Simulation summary

Within r²SCAN, Mg3Pd2Sn (space group P4/mmm, no. 123) is found to have an unscreened Drude plasma energy of 7.09 eV, a lowest of the three principal unscreened plasma energies of 6.50 eV, an energy of the lowest-lying plasmon of 9.84 eV, a localized surface plasmon resonance quality factor −ε1/ε2 at 633 nm of 1.4, a fraction of incident sunlight absorbed by an opaque specimen of 22 % and a VLT (10 nm film) of 27 %. RbIrPO6 (space group P312, no. 149) was studied in PBEsol, where its density of electronic states g(E) within roughly 0.2 eV on either side of the Fermi level equals 0.530 states/eV per atom, its DOS spin polarization near EF equals 22.31 % and its maximum spin magnetic moment on a single atom equals 0.568 μ_B.